Computed values

hexagonal Nd₂PdAs₂ (P6₃/mmc, no. 194) / r2SCAN / unit cell volume (Z = 2): 239.7 Å³ / volume per atom: 23.97 Å³
trigonal H₂Cd₂O₃ (P3̄m1, no. 164) / rev-vdW-DF2 / unit cell volume (7 atoms): 79.14 Å³ / volume per atom: 11.31 Å³
monoclinic Sr₃IrO₆ (P2₁/c, no. 14) / r2SCAN+rVV10 / unit cell volume: 290.4 Å³ / number of atoms in the cell: 20 / volume per atom: 14.52 Å³
rhombohedral CdSnTe₃ (R3m, no. 160) / PET-OMat-S (machine-learned potential) / unit cell volume (hexagonal axes, Z = 3): 461.8 Å³
monoclinic Ca₂VN₃ (C2/c, no. 15) / PBEsol / unit cell volume (Z = 8): 657.3 Å³
trigonal GaAl₂N₃ (P3m1, no. 156) / PET-OMat-S+D3(BJ) (machine-learned potential) / unit cell volume (Z = 1): 64.71 Å³
TaNbAgS4 (P3m1) / rVV10 / unit cell volume: 135.7 Å³ / number of formula units Z: 1 / volume per atom: 19.38 Å³
tetragonal WRu₃In₂ (P4/mmm, no. 123) / r2SCAN / unit cell volume (6 atoms): 95.39 Å³ / volume per atom: 15.90 Å³
tetragonal KNa₂VSe₄ (I4̄2m, no. 121) / r2SCAN / unit cell volume: 469.2 Å³ / number of formula units Z: 2
trigonal Hf₆ON₂ (P3̄1m, no. 162) / r2SCAN / unit cell volume (9 atoms): 137.1 Å³
monoclinic HgSnZn₂Te₄ (C2/m, no. 12) / PET-OMAD-S (machine-learned potential) / unit cell volume (16 atoms): 408.9 Å³
trigonal NaCuCo₂O₄ (P3̄m1, no. 164) / r2SCAN+U / unit cell volume (Z = 1): 76.56 Å³ / volume per atom: 9.570 Å³